At the r²SCAN level, the (11-20) surface of hafnium indium carbide in R3m, no. 160 (thickness t = 8.2 Å) shows a ⟨dNN⟩ of 2.393 Å, a height difference between the highest and lowest nuclei in the film of 6.507 Å and a minimum interatomic distance of 2.113 Å.
At the HSE level, orthorhombic arsenic(V) oxide shows a calculated smallest direct gap of 3.77 eV and a calculated band gap with SOC of 3.77 eV.
At the r2SCAN+rVV10 level, ThTe (100) [Pm-3m] on InGa3N4 (010) [Cm] [wurtzite (11-20)] shows a smallest cross-interface atomic separation of 2.17 Å and an interface dipole barrier of -0.53 eV.
According to GGA-PBEsol, Ca1 Ge1 Te2 in R-3m, no. 166 (P = 4 GPa) has a wavenumber of the lowest-lying optical phonon at the Brillouin zone centre (negative if imaginary) of 99.04 cm⁻¹, a mean electronic dielectric constant ε∞ of 14.44 and a polarization-averaged long-wavelength refractive index of 3.800.
At the r2SCAN+U level, Gd2 O7 V2 in Fd-3m, no. 227 shows a Weiss constant θ of -16 K.
According to r2SCAN, with independent particles, O12 Ti6 V1 in R-3, no. 148 has a 248 nm k value of the film of 0.79 and a film refractive index at 248 nm of 2.81.
According to r²SCAN, Cr5B2As in I4/mcm has an average Bader volume of Cr of 10.2 Å³, an average Bader volume of B of 9.6 Å³ and an average Bader volume of As of 17.6 Å³.
According to HSE, the (110) surface of B1 Bi1 S4 Sr1 in C2/m, no. 12 (thickness t = 11.2 Å) (remark: doubtful: it includes the strain energy of another functional's geometry) has a specific surface energy of 0.30 J m⁻².